Computed values

L12 CuNi3; DFT (PBE); unit cell volume: 44.49 Å³; number of formula units Z: 1
SrIr2As2 (space group I4/mmm); DFT (PBE); cell volume V: 205.0 Å³; number of atoms in the cell: 10
Pd2NiSn (space group P4/mmm); DFT-LDA; cell volume: 57.54 Å³; number of formula units Z: 1
tetragonal Ti2Pt2GeSi (space group P-4m2); DFT-LDA; unit cell volume (6 atoms): 100.1 Å³
rhombohedral sodium magnesium uranium nitride (Na4MgU3N8) (space group R-3m); r2SCAN meta-GGA; cell volume (hexagonal axes): 678.2 Å³; number of formula units Z: 3
monoclinic magnesium zinc oxide (MgZn3O4) (space group Cm); DFT (PBE); unit cell volume: 393.3 Å³; number of formula units Z: 4
cubic Sc-Ag-Ga compound Sc2AgGa (space group Fm-3m); AM05; unit-cell volume (16 atoms): 303.5 Å³; volume per atom: 18.97 Å³
tetragonal zirconium nitride (Zr2N) (space group P4_2/mnm); r2SCAN+SOC; unit cell volume: 96.84 Å³; number of formula units Z: 2
hexagonal Ho-Fe-Cu compound HoFe3Cu2 (space group P6/mmm); DFT (PBEsol); conventional cell volume: 82.41 Å³; number of formula units Z: 1; volume per atom: 13.74 Å³
witherite (BaCO3); HSE06+D3; unit cell volume (Z = 4): 297.0 Å³; volume per atom: 14.85 Å³
In2PBi (space group R3m); DFT-LDA; volume of the unit cell (hexagonal axes): 729.7 Å³; number of atoms in the cell: 24
YBi2Cu3O6 (space group C2/m); r2SCAN meta-GGA; unit cell volume (Z = 2): 397.0 Å³
rhombohedral MgCN2 (space group R-3m); PET-OMAD-S (machine-learned potential); cell volume (hexagonal axes): 130.1 Å³; number of formula units Z: 3; volume per atom: 10.84 Å³
tetragonal In2Ga2P3As (space group P-4m2); DFT (PBEsol); volume of the unit cell: 186.1 Å³; number of formula units Z: 1; volume per atom: 23.26 Å³
rhombohedral strontium titanium oxide (SrTiO2) (space group R3m); vdW-DF-C09 (remark: doubtful); unit cell volume (hexagonal axes, Z = 3): 193.7 Å³
monoclinic lanthanum scandium niobium oxide (LaScNb2O8) (space group Cm); optB88-vdW; unit cell volume: 323.3 Å³; number of atoms in the cell: 24
rhombohedral lithium copper niobium sulfide (LiCuNb2S4) (space group R-3m); r2SCAN meta-GGA; unit cell volume (hexagonal axes): 406.8 Å³; number of formula units Z: 3
monoclinic Cd4Pt4Si3Ge (space group Pm); DFT (PBEsol); volume of the conventional unit cell: 201.3 Å³; number of atoms in the cell: 12
orthorhombic In2S2Te (space group Immm); PET-OMat-S (machine-learned potential); volume of the unit cell (Z = 2): 283.3 Å³
BaCeMn2O6 (space group P4/mmm); r2SCAN meta-GGA; volume of the unit cell (10 atoms): 118.0 Å³
trigonal lanthanum zirconium niobium oxide (LaZrNbO6) (space group P312); PBE0; cell volume: 129.0 Å³; number of formula units Z: 1
TlCuF3 (space group I4/mcm); r2SCAN+U; unit cell volume (20 atoms): 287.0 Å³
Ti5CoAs2 (space group I4/mcm); r2SCAN meta-GGA; unit-cell volume: 488.3 Å³; number of formula units Z: 4; volume per atom: 15.26 Å³
trigonal cesium sodium tin antimonide (CsNaSn2Sb2) (space group P-3m1); DFT (PBEsol); cell volume V: 205.2 Å³; number of formula units Z: 1; volume per atom: 34.20 Å³